| Formula | Symmetry | Functional | Result |
|---|---|---|---|
| Ba2LaAu | P4mm, No. 99 | r2SCAN | field gradient's asymmetry (La) 0.00 |
| ordered Ba0.5Sr0.5Zn | Pmc2_1, No. 26 | r2SCAN | field gradient's asymmetry (Ba) 0.30; field gradient's asymmetry (Sr) 0.48 |
| Nb2CrRh | P4/mmm, No. 123 | r2SCAN | field gradient's asymmetry (Rh) 0.00 |
| AgAuSn4 | I-4m2 | r2SCAN | field gradient's asymmetry (Ag) 0.00 |
| Hg3HfSe2Cl6 | P2_1/c, No. 14 | r2SCAN+rVV10 | field gradient's asymmetry (Hf) 0.66; field gradient Vzz (Se) -12.3 ×10²¹ V/m²; field gradient's asymmetry (Se) 0.21 |
| RhAuBi2 | P-3m1, No. 164 | r2SCAN | field gradient's asymmetry (Rh) 0.00; field gradient Vzz (Bi) 11.6 ×10²¹ V/m²; field gradient's asymmetry (Bi) 0.00; quadrupole coupling size (Bi) 118 MHz; highest NQR line (Bi) 19.7 MHz |